First-principles data

According to r2SCAN+rVV10 with HSE06 band edges, O on Sb's site in Ca2Sb in I4/mmm (in the growth that favours it most) (remark: further charges may be stable) has an E_form (E_F at midgap) of 2.74 eV.
At the r2SCAN+D3(BJ) level, a two-dimensional crystal of Pt₂TaSSe₅ in No. 8 (2-layer) shows a cleavage energy of 0.43 J/m2.